DFT results

r2SCAN gives Y2Mg2Co [C2/c, No. 15] a mean Bader charge on yttrium atoms of 1.04 e, a mean Bader charge on magnesium atoms of 0.44 e and a mean Bader charge on cobalt atoms of -2.96 e.